1. NaMg2AlSe4 (I-42m): PBEsol cell volume 418.2 Å³, number of formula units Z 2
2. zinc-blende HgSe: r²SCAN0 cell volume (8 atoms) 231.2 Å³
3. CsWF7 (R3m): PBE0 cell volume (hexagonal axes, Z = 3) 517.0 Å³
4. InAsO3 (R-3): vdW-DF3-opt2 cell volume (hexagonal axes) 457.5 Å³, number of formula units Z 6, volume per atom 15.25 Å³
5. Ag5Pb (R32): r2SCAN cell volume (hexagonal axes) 341.8 Å³, number of formula units Z 3, volume per atom 18.99 Å³
6. CdZn2Te3 (P63mc): Stillinger-Weber (force field) cell volume (12 atoms) 361.5 Å³
7. NaKTa2S4 (P-3m1): PET-MAD-S 1.6 (machine-learned potential) cell volume 151.0 Å³, number of formula units Z 1, volume per atom 18.87 Å³
8. CoPtNi (P2/m): PET-OMat-S (machine-learned potential) cell volume (6 atoms) 75.71 Å³